We ran LDA on an As substitutional on Se (site 3 of 3) in a sheet of In4SSe3 (on 1 of 12 sublattice sites) (remark: doubtful) and found that its electron affinity is 5.67 eV.

We ran HSE12 on Ga2GeMgN4(100) surface [#121] (d_slab = 4.6 Å) and found that its surface electron affinity is 5.84 eV.